DFT results

crystal, symmetry, case, theory, remark, formation energy from the elements [eV/atom]
titanium niobium phosphide TiNb3P4, "Pmm2, #25", -, DFT (PBEsol), -, -0.92
titanium tantalum oxide Ti3TaO, "Pm-3m, #221", -, RPA@r2SCAN, -, -1.10
ordered Fe3Ga0.2Al0.8, "P4/mmm, #123", -, BEEF-vdW, doubtful: it includes the strain energy of another functional's geometry, -0.19
MnNiPt3 intermetallic, "Cmcm, #63", -, DFT (r2SCAN), -, -0.40
NaLiPbGeBr3Cl3, "R3, #146", 2/2 superlattice, DFT (PBEsol), -, -1.25
AgHg2BSe2S2, "Pmn21, #31", -, PBEsol+D3(BJ), doubtful: it includes the strain energy of another functional's geometry, -0.21
Mg5Ag2In2 intermetallic, "Cmce, #64", -, DFT (r2SCAN), -, -0.07
Mo3SiC, Cmcm, -, rVV10, doubtful: it includes the strain energy of another functional's geometry, -0.13
hcp Ir, -, -, DFT (r2SCAN), -, 0.09
ordered Sc3.5Ga1.5N, "Cmmm, #65", -, DFT (r2SCAN), -, -1.14
MoCo3Ni12, P4/mmm, -, DFT (r2SCAN), -, 0.03
ordered TiIn0.8Ga0.2, "P4/mmm, #123", -, DFT (PBEsol), -, -0.28
BaAs2O6, "P-31m, #162", -, DFT (r2SCAN), -, -1.91
NbCu3 intermetallic, "I4/mmm, #139", -, AM05, doubtful: it includes the strain energy of another functional's geometry, 0.08
scandium nickel iridium silicide ScNiIrSi3, "I4/mmm, #139", -, DFT (r2SCAN), -, -0.78
copper silicide CuSi, "P63/mmc, #194", -, hybrid DFT (HSE06), doubtful: it includes the strain energy of another functional's geometry, 0.52
CrSiSe3, "R-3, #148", -, r2SCAN+rVV10, -, -0.67
GeRe2O6, "P-31m, #162", -, DFT (r2SCAN), -, -1.66
In, "P-6m2, #187", -, r2SCAN+rVV10, -, 0.02
HfPdPtAl intermetallic, "F-43m, #216", -, MACE-MPA-0 (machine-learned potential), -, -0.96
SrCaOTe, "P4/nmm, #129", -, DFT (r2SCAN), -, -2.53
RbMg4P2Sb, "P4/mmm, #123", -, DFT (r2SCAN), -, -0.69
La2NiZn intermetallic, "Fm-3m, #225", -, hybrid DFT (HSE06), doubtful: it includes the strain energy of another functional's geometry, -0.22
Na2Li2TiO4, C2/m, -, DFT (r2SCAN), -, -2.46